{"compound": "barium palladium silicide (Ba4Pd4Si3)", "space_group": "C2/c", "method": "DFT-r2SCAN", "cell volume (Z = 4) [Å³]": 1156}
{"compound": "ZrVSi2", "space_group": "Cmmm", "method": "DFT-PBE", "cell volume (8 atoms) [Å³]": 123.7}
{"compound": "intermetallic KSrBi", "space_group": "F-43m", "method": "DFT-r2SCAN", "cell volume (Z = 4) [Å³]": 538.1}
{"compound": "tantalum tungsten carbide (TaWC2)", "space_group": "P-6m2", "method": "PET-MAD-S 1.6 (machine-learned potential)", "cell volume [Å³]": 88.11, "number of atoms in the cell": 8}